According to MACE-MPA-0 (machine-learned potential), Rb3CuI2 [Immm, No. 71] has a unit cell volume of 583.8 Å³, a number of atoms in the cell of 12 and a volume per atom of 48.65 Å³.